Computed values

| crystal | space group | method | remark | result |
|---|---|---|---|---|
| Sn2TeSe | R-3m | r²SCAN | - | magnetic moment 0.00 μB per formula unit |
| Th2Te4O11Cl2 | No. 2 | r2SCAN+rVV10 | - | net moment 0.00 μB per formula unit |
| MgRuO4 | P2/c | r²SCAN | - | net magnetic moment 0.00 μB per formula unit |
| TiAsSe | No. 129 | r2SCAN+rVV10 | the magnetic order is undecided | total magnetic moment per formula unit 0.32 μB |
| rock-salt EuS | Fm-3m | r2SCAN+rVV10 | - | total spin moment 6.99 μB per formula unit |
| Cu2Ge3O8 | C2/m | revPBE0 | not the ground state | net moment per formula unit 2.00 μB |
| Zr5Bi3 | P63/mcm | r²SCAN | - | magnetic moment 1.4 μB/formula unit |
| SnLi2S3 | No. 9 | r²SCAN | - | total spin moment 0.00 μB per formula unit |
| Y2Ge | No. 63 | r²SCAN | - | total magnetic moment 0.00 μB/formula unit |
| AlHTe | No. 29 | HSE06 | - | total magnetic moment 0.00 μB per formula unit |
| IrMoTiO9 | No. 99 | r2SCAN+rVV10 | - | net magnetic moment 0.30 μB/formula unit |
| RbTh2Se6 | Immm | r2SCAN+rVV10 | - | total magnetic moment per formula unit 0.00 μB |
| Ti3GeO8 | No. 12 | HSE06 | - | magnetic moment per formula unit 0.00 μB |
| RhY4Sb | No. 11 | r²SCAN | - | total magnetic moment 0.00 μB/formula unit |
| NaThSb2 | Pbcm | optB86b-vdW | - | total spin moment 0.00 μB/formula unit |
| GaBe3Ti2 | No. 166 | r²SCAN | - | magnetic moment per formula unit 0.00 μB |
| HoGa2 | P6/mmm | r²SCAN | 4f moments left out | net magnetic moment 0.00 μB per formula unit |
| Rb2TeBr2Cl4 | No. 87 | HSEsol | - | net moment per formula unit 0.00 μB |
| Pt2USi | No. 63 | r²SCAN | - | net moment per formula unit 0.00 μB |
| Pd2ScO4 | I41/a | r²SCAN | - | total magnetic moment 0.00 μB per formula unit |
| Be2AuZr2 | No. 127 | r²SCAN | - | magnetic moment per formula unit 0.00 μB |
| FeV3Ca6O12 | No. 155 | PBE+U | another spin order may be lower | net magnetic moment 9.00 μB/formula unit |
| rock-salt ZrC | No. 225 | LDA | - | magnetic moment 0.00 μB/formula unit |
| Sc2CuSi3 | Fmmm | r²SCAN | - | total magnetic moment 0.00 μB/formula unit |